Computed values

fcc gold (111)/monoclinic Cu2SiSe3 (010) stack / r2SCAN+rVV10 / shortest distance across 2.33 Å / interface dipole 0.288 eV
hexagonal BaAgZn intermetallic (P-6m2) / DFT-r2SCAN / elastic constant (C11) 53.9 GPa / elastic constant (C12) 39.3 GPa / elastic constant (C13) 24.4 GPa / elastic constant (C33) 37.3 GPa / elastic constant (C44) 10.5 GPa